At the PBE level, AuCu2Sn in Amm2 shows a volume of the unit cell (Z = 4) of 265.0 Å³.
According to HSE06, Y3AgAl3Ge2 in P-62m has a volume of the unit cell of 183.4 Å³ and a number of atoms in the cell of 9.